Calculated properties

r2SCAN meta-GGA predicts that Be2SnGeAs4 in I-4 (at 300 K) has a cubic anharmonic force as a percentage of the harmonic force at classical thermal displacements of 15, a percentage contribution of four-phonon processes to the scattering of heat-carrying phonons of 6 and a 100 × κC/(κP + κC) of 0.00.

r2SCAN+U gives K3Fe2O4 in Fdd2 (300 K) a cubic anharmonic force as a percentage of the harmonic force at classical thermal displacements of 23, a percentage contribution of four-phonon processes to the scattering of heat-carrying phonons of 18 and a 100 × κC/(κP + κC) of 27.

r2SCAN+rVV10 gives MgGeF4 in C2 (300 K) a cubic anharmonic force as a percentage of the harmonic force at classical thermal displacements of 20, a percentage contribution of four-phonon processes to the scattering of heat-carrying phonons of 16 and a 100 × κC/(κP + κC) of 20.

r2SCAN meta-GGA gives Mg8B5N10I in Imma (600 K) a cubic anharmonic force as a percentage of the harmonic force at classical thermal displacements of 23, a percentage contribution of four-phonon processes to the scattering of heat-carrying phonons of 17 and a 100 × κC/(κP + κC) of 20.

r2SCAN+rVV10 predicts that KNdS2 in R-3m (600 K) has a cubic anharmonic force as a percentage of the harmonic force at classical thermal displacements of 29, a percentage contribution of four-phonon processes to the scattering of heat-carrying phonons of 14 and a 100 × κC/(κP + κC) of 5.

r2SCAN+rVV10 predicts that BiIn2S4 in P4/nnc (300 K) has a cubic anharmonic force as a percentage of the harmonic force at classical thermal displacements of 19, a percentage contribution of four-phonon processes to the scattering of heat-carrying phonons of 13 and a 100 × κC/(κP + κC) of 8.

r2SCAN meta-GGA predicts that Ho(TeO3)Cl in Pnma (300 K) has a cubic anharmonic force as a percentage of the harmonic force at classical thermal displacements of 16, a percentage contribution of four-phonon processes to the scattering of heat-carrying phonons of 21 and a 100 × κC/(κP + κC) of 13.

r2SCAN+rVV10 gives WMoTeSeS2 in P3m1 (300 K) a cubic anharmonic force as a percentage of the harmonic force at classical thermal displacements of 12, a percentage contribution of four-phonon processes to the scattering of heat-carrying phonons of 3 and a 100 × κC/(κP + κC) of 0.00.

r2SCAN meta-GGA predicts that kyawthuite (bismuth antimonate) (600 K) has a cubic anharmonic force as a percentage of the harmonic force at classical thermal displacements of 19, a percentage contribution of four-phonon processes to the scattering of heat-carrying phonons of 11 and a 100 × κC/(κP + κC) of 18.

r2SCAN meta-GGA predicts that KErO2 in R-3m (300 K) has a cubic anharmonic force as a percentage of the harmonic force at classical thermal displacements of 18, a percentage contribution of four-phonon processes to the scattering of heat-carrying phonons of 8 and a 100 × κC/(κP + κC) of 1.

r2SCAN meta-GGA predicts that Li2SrSnS4 in I-42m (at 600 K) has a cubic anharmonic force as a percentage of the harmonic force at classical thermal displacements of 27, a percentage contribution of four-phonon processes to the scattering of heat-carrying phonons of 17 and a 100 × κC/(κP + κC) of 18.

r2SCAN+rVV10 predicts that NbOI3 (niobium oxytriiodide) in C2 (600 K) has a cubic anharmonic force as a percentage of the harmonic force at classical thermal displacements of 26, a percentage contribution of four-phonon processes to the scattering of heat-carrying phonons of 27 and a 100 × κC/(κP + κC) of 7.